Computed values

r²SCAN predicts that rhombohedral KBiS2O8 (space group R32) has a nearest neighbours (S–O) of 1.45 Å, a nearest neighbours (Bi–O) of 2.37 Å and a nearest neighbours (K–O) of 2.94 Å.

r2SCAN+rVV10 gives C14H15Cl2NS (space group P-1) a nearest neighbours (H–N) of 1.07 Å, a nearest neighbours (C–H) of 1.08 Å, a nearest neighbours (C–C) of 1.37 Å, a nearest neighbours (C–S) of 1.72 Å, a nearest neighbours (C–Cl) of 1.74 Å and a nearest neighbours (H–Cl) of 1.94 Å.

r2SCAN+rVV10 gives Y8Ge3TeSe4 (space group R-3m) a nearest neighbours (Y–Ge) of 2.86 Å, a nearest neighbours (Y–Se) of 2.87 Å and a nearest neighbours (Y–Te) of 3.00 Å.

r²SCAN predicts that monoclinic Al4HgO7 (space group C2/c) has a nearest neighbours (Al–O) of 1.74 Å and a nearest neighbours (Hg–O) of 2.32 Å.